Simulation summary

ZrGe2SiO8 [Pmmm] was studied in PW91, where its unit cell volume (12 atoms) equals 124.4 Å³ and its volume per atom equals 10.37 Å³. In5P4Sb [Cm] was studied in PBEsol, where its unit cell volume equals 540.2 Å³, its number of formula units Z equals 2 and its volume per atom equals 27.01 Å³.